First-principles data

compound; symmetry; case; method; result
Hf-Au compound HfAu4; I4/m, No. 87; -; DFT-PBEsol; lowest zone-centre optic mode frequency (negative when imaginary) 78.47 cm⁻¹
GeAs2O4; P2_1/c, No. 14; -; DFT (r2SCAN); "principal component of the electric field gradient at the germanium site -18.1 ×10²¹ V/m²; quadrupole asymmetry parameter for germanium 0.58; Ge quadrupolar coupling constant C_Q (absolute value) 85.8 MHz; frequency of the uppermost Ge NQR line 13.9 MHz"
yttrium aluminum oxide (Y4Al4O11); P1, No. 1; -; DFT (r2SCAN); bulk modulus 186 GPa
manganese copper germanide (Mn3Cu4Ge2); P-62m, No. 189; (10-10) facet, film thickness 6.0 Å; DFT-PBEsol; surface energy σ 1.5 J m⁻²
B3As2Sb; I-4m2, No. 119; P = 5 GPa; DFT (r2SCAN); cell volume per atom 15 Å³/atom
(111) C15 ScIr2 surface; Fd-3m, No. 227; a half layer of Ir termination above Sc; DFT (r2SCAN); Δz of surface Ir (positive away from the slab center) -0.02 angstrom
TlPbBr2Cl; Cmcm, No. 63; -; r2SCAN+rVV10; "nearest-neighbour bond length d(Pb–Cl) 2.86 angstrom; nearest-neighbour bond length d(Pb–Br) 3.03 angstrom; nearest-neighbour bond length d(Tl–Cl) 3.16 angstrom"
zirconium oxide (Zr3O); R-3c, No. 167; -; DFT (r2SCAN); "1D u_rms(Zr) at 0 K 0.035 angstrom; 1D u_rms(O) at 0 K 0.053 angstrom"